Computed values

According to r2SCAN, Ir5RuY6 (Immm) has a states at the Fermi level per eV per atom of its element (Y 4d) of 0.15, a states at the Fermi level per eV per atom of its element (Ru 4d) of 0.38 and a states at the Fermi level per eV per atom of its element (Ir 5d) of 0.31. According to r2SCAN, In3CuPd6 (P21/m) has a states at the Fermi level per eV per atom of its element (Pd 4d) of 0.23, a states at the Fermi level per eV per atom of its element (Cu 3d) of 0.13, a states at the Fermi level per eV per atom of its element (In 5s) of 0.068 and a states at the Fermi level per eV per atom of its element (In 5p) of 0.31. According to r2SCAN, Sr2Ga5Sn (Cmcm) has a states at the Fermi level per eV per atom of its element (Sr 4d) of 0.29, a states at the Fermi level per eV per atom of its element (Ga 4s) of 0.057, a states at the Fermi level per eV per atom of its element (Ga 4p) of 0.22, a states at the Fermi level per eV per atom of its element (Sn 5s) of 0.045 and a states at the Fermi level per eV per atom of its element (Sn 5p) of 0.29. According to r²SCAN+rVV10, NiIn2SnTe (P4/mmm) has a states at the Fermi level per eV per atom of its element (Ni 3d) of 0.22, a states at the Fermi level per eV per atom of its element (In 5s) of 0.058, a states at the Fermi level per eV per atom of its element (In 5p) of 0.15, a states at the Fermi level per eV per atom of its element (Sn 5s) of 0.055, a states at the Fermi level per eV per atom of its element (Sn 5p) of 0.13 and a states at the Fermi level per eV per atom of its element (Te 5s) of 0.004. At the r2SCAN level, Al3IrNb12 (Pmmm) shows a states at the Fermi level per eV per atom of its element (Nb 4d) of 1.07, a states at the Fermi level per eV per atom of its element (Ir 5d) of 0.25 and a states at the Fermi level per eV per atom of its element (Al 3p) of 0.28. According to r2SCAN, V2MnPd6 (C2/m) has a states at the Fermi level per eV per atom of its element (V 3d) of 2.03, a states at the Fermi level per eV per atom of its element (Mn 3d) of 0.34 and a states at the Fermi level per eV per atom of its element (Pd 4d) of 0.43. At the r2SCAN level, Au5Cu2Pd4 (C2/m) shows a states at the Fermi level per eV per atom of its element (Pd 4d) of 0.56, a states at the Fermi level per eV per atom of its element (Cu 3d) of 0.13 and a states at the Fermi level per eV per atom of its element (Au 5d) of 0.11. At the r2SCAN level, LaHfRh2 (P4/mmm) shows a states at the Fermi level per eV per atom of its element (La 5d) of 1.17, a states at the Fermi level per eV per atom of its element (La 4f) of 0.13, a states at the Fermi level per eV per atom of its element (Hf 5d) of 0.60 and a states at the Fermi level per eV per atom of its element (Rh 4d) of 0.44. According to r2SCAN, Au4Pd2Ba3 (C2/m) has a states at the Fermi level per eV per atom of its element (Ba 5d) of 0.37, a states at the Fermi level per eV per atom of its element (Pd 4d) of 0.19 and a states at the Fermi level per eV per atom of its element (Au 5d) of 0.065. According to r2SCAN, GaPd2Sb (P21/c) has a states at the Fermi level per eV per atom of its element (Pd 4d) of 0.18, a states at the Fermi level per eV per atom of its element (Ga 4s) of 0.075, a states at the Fermi level per eV per atom of its element (Ga 4p) of 0.20, a states at the Fermi level per eV per atom of its element (Sb 5s) of 0.089 and a states at the Fermi level per eV per atom of its element (Sb 5p) of 0.35. At the r2SCAN level, Rh8Ru (I4/mmm) shows a states at the Fermi level per eV per atom of its element (Ru 4d) of 1.15 and a states at the Fermi level per eV per atom of its element (Rh 4d) of 0.95. At the r2SCAN level, AlCuCoZr (F-43m) shows a states at the Fermi level per eV per atom of its element (Zr 4d) of 0.51, a states at the Fermi level per eV per atom of its element (Co 3d) of 0.32, a states at the Fermi level per eV per atom of its element (Cu 3d) of 0.14 and a states at the Fermi level per eV per atom of its element (Al 3p) of 0.13. At the r2SCAN level, Zn6Sm2Ge3 (P-62m) shows a states at the Fermi level per eV per atom of its element (Sm 5d) of 0.30, a states at the Fermi level per eV per atom of its element (Zn 3d) of 0.004, a states at the Fermi level per eV per atom of its element (Ge 4s) of 0.012 and a states at the Fermi level per eV per atom of its element (Ge 4p) of 0.070. According to r2SCAN, Mn5Ga6 (C2/m) has a states at the Fermi level per eV per atom of its element (Mn 3d) of 0.63, a states at the Fermi level per eV per atom of its element (Ga 4s) of 0.022 and a states at the Fermi level per eV per atom of its element (Ga 4p) of 0.27. According to r2SCAN, Pt9Mn2Ta (P4/mmm) has a states at the Fermi level per eV per atom of its element (Ta 5d) of 0.44, a states at the Fermi level per eV per atom of its element (Mn 3d) of 0.22 and a states at the Fermi level per eV per atom of its element (Pt 5d) of 0.73. At the r2SCAN level, Zn9Cu3Zr (C2/m) shows a states at the Fermi level per eV per atom of its element (Zr 4d) of 1.18, a states at the Fermi level per eV per atom of its element (Cu 3d) of 0.086 and a states at the Fermi level per eV per atom of its element (Zn 3d) of 0.008. At the r2SCAN level, SnRh5 (Cmmm) shows a states at the Fermi level per eV per atom of its element (Rh 4d) of 1.27, a states at the Fermi level per eV per atom of its element (Sn 5s) of 0.044 and a states at the Fermi level per eV per atom of its element (Sn 5p) of 0.13. According to r2SCAN, Ag3CuPd4 (I4/mmm) has a states at the Fermi level per eV per atom of its element (Pd 4d) of 0.47, a states at the Fermi level per eV per atom of its element (Cu 3d) of 0.17 and a states at the Fermi level per eV per atom of its element (Ag 4d) of 0.069. At the r2SCAN level, Ga5Lu3 (Pnma) shows a states at the Fermi level per eV per atom of its element (Lu 5d) of 0.61, a states at the Fermi level per eV per atom of its element (Lu 4f) of 0.004, a states at the Fermi level per eV per atom of its element (Ga 4s) of 0.030 and a states at the Fermi level per eV per atom of its element (Ga 4p) of 0.30. According to r2SCAN, GaZrAu2 (I4/mmm) has a states at the Fermi level per eV per atom of its element (Au 5d) of 0.10, a states at the Fermi level per eV per atom of its element (Zr 4d) of 0.88, a states at the Fermi level per eV per atom of its element (Ga 4s) of 0.11 and a states at the Fermi level per eV per atom of its element (Ga 4p) of 0.29. At the r2SCAN level, Ag8Ga2Al (C2/m) shows a states at the Fermi level per eV per atom of its element (Ag 4d) of 0.052, a states at the Fermi level per eV per atom of its element (Ga 4s) of 0.087, a states at the Fermi level per eV per atom of its element (Ga 4p) of 0.46 and a states at the Fermi level per eV per atom of its element (Al 3p) of 0.54. According to r²SCAN+rVV10, La8SiSb5 (I-4) has a states at the Fermi level per eV per atom of its element (La 5d) of 1.50, a states at the Fermi level per eV per atom of its element (La 4f) of 0.14, a states at the Fermi level per eV per atom of its element (Si 3p) of 0.23, a states at the Fermi level per eV per atom of its element (Sb 5s) of 0.010 and a states at the Fermi level per eV per atom of its element (Sb 5p) of 0.16. According to r2SCAN, Zn2Au4La3 (Amm2) has a states at the Fermi level per eV per atom of its element (La 5d) of 1.06, a states at the Fermi level per eV per atom of its element (La 4f) of 0.14, a states at the Fermi level per eV per atom of its element (Au 5d) of 0.055 and a states at the Fermi level per eV per atom of its element (Zn 3d) of 0.006. According to r²SCAN+rVV10, BiLa6As3Te2 (C2/m) has a states at the Fermi level per eV per atom of its element (La 5d) of 0.59, a states at the Fermi level per eV per atom of its element (La 4f) of 0.083, a states at the Fermi level per eV per atom of its element (Bi 6s) of 0.002, a states at the Fermi level per eV per atom of its element (Bi 6p) of 0.11, a states at the Fermi level per eV per atom of its element (As 4s) of 0.002 and a states at the Fermi level per eV per atom of its element (As 4p) of 0.061. According to r2SCAN, InZnPd6Ba2 (R-3) has a states at the Fermi level per eV per atom of its element (Ba 5d) of 0.31, a states at the Fermi level per eV per atom of its element (Pd 4d) of 0.28, a states at the Fermi level per eV per atom of its element (Zn 3d) of 0.014, a states at the Fermi level per eV per atom of its element (In 5s) of 0.081 and a states at the Fermi level per eV per atom of its element (In 5p) of 0.69. According to r2SCAN, Zn9Co2Sc3 (Immm) has a states at the Fermi level per eV per atom of its element (Sc 3d) of 1.03, a states at the Fermi level per eV per atom of its element (Co 3d) of 0.88 and a states at the Fermi level per eV per atom of its element (Zn 3d) of 0.013. According to r2SCAN, AlGe (Imm2) has a states at the Fermi level per eV per atom of its element (Al 3p) of 0.096, a states at the Fermi level per eV per atom of its element (Ge 4s) of 0.017 and a states at the Fermi level per eV per atom of its element (Ge 4p) of 0.25. According to r2SCAN, Al2ZnZr2 (C2/m) has a states at the Fermi level per eV per atom of its element (Zr 4d) of 1.19, a states at the Fermi level per eV per atom of its element (Zn 3d) of 0.025 and a states at the Fermi level per eV per atom of its element (Al 3p) of 0.20. At the r²SCAN+rVV10 level, AgPu2S4 (Fd-3m) shows a states at the Fermi level per eV per atom of its element (Ag 4d) of 0.007, a states at the Fermi level per eV per atom of its element (Pu 6d) of 0.13, a states at the Fermi level per eV per atom of its element (Pu 5f) of 4.22 and a states at the Fermi level per eV per atom of its element (S 3p) of 0.062. According to r²SCAN+rVV10, Na3N (Pm-3m) has a states at the Fermi level per eV per atom of its element (N 2p) of 0.41. According to r2SCAN, Sc4SbN3 (P63/mmc) has a states at the Fermi level per eV per atom of its element (Sc 3d) of 0.52, a states at the Fermi level per eV per atom of its element (Sb 5s) of 0.013, a states at the Fermi level per eV per atom of its element (Sb 5p) of 0.33 and a states at the Fermi level per eV per atom of its element (N 2p) of 0.044. At the r2SCAN level, VZn2In (P4/mmm) shows a states at the Fermi level per eV per atom of its element (V 3d) of 0.91, a states at the Fermi level per eV per atom of its element (Zn 3d) of 0.009, a states at the Fermi level per eV per atom of its element (In 5s) of 0.021 and a states at the Fermi level per eV per atom of its element (In 5p) of 0.24.